Computed values

formula  space group  system  method  average lattice thermal conductivity at 300 K from the Boltzmann transport equation (machine-learned potential, mass of one element changed) [W m⁻¹ K⁻¹]  largest eigenvalue of the κl tensor at 300 K (Peierls–Boltzmann equation, machine-learned force field, mass of one species rescaled) [W m⁻¹ K⁻¹]  lowest directional κL at 300 K from the phonon Boltzmann transport equation using a machine-learning interatomic potential, with one element's mass modified [W m⁻¹ K⁻¹]  κL,max/κL,min at 300 K with the mass of one element altered (MLIP, BTE)  directionally averaged lattice thermal conductivity of the isotopically pure crystal at 300 K from the Boltzmann transport equation using a machine-learned interatomic potential, with a modified mass for one element [W m⁻¹ K⁻¹]  mean relative phonon linewidth at 300 K (BTE, machine-learning potential, one element's mass changed) [%]
Be5Se4S  I-4m2  temperature: 300, mass of: Be, mass: 65.4  Boltzmann equation in PET-MAD, on a structure that the potential relaxed and DFT didn't, with Be's mass set to 65.4  31.62  35.47  23.92  1.48  32.67  0.62